At the DFT (r2SCAN) level, Sr₃Pd₆Al₂ (Im3̄m, No. 229) shows a N_4d(EF) of Sr in states/(eV·Sr atom) of 0.44, a N_4d(EF) of Pd in states/(eV·Pd atom) of 0.17 and a N_3p(EF) of Al in states/(eV·Al atom) of 0.48.